First-principles data

Formula & Space group & Case & Method & Result \\
\hline
PrNi2B2C & I4/mmm, tetragonal & - & r2SCAN & spectral reflectance R(λ) at 450 nm 53 %; spectral reflectance R(λ) at 550 nm 48 %; spectral reflectance R(λ) at 633 nm 46 %; spectral reflectance R(λ) at 650 nm 46 % \\
Cd2As2O7 & P-1, triclinic & at the lattice parameters of Mg2As2O7 & r2SCAN & directionally averaged hole effective mass (harmonic mean) 2.130 m_e; median energy of optical transitions 10.11 eV \\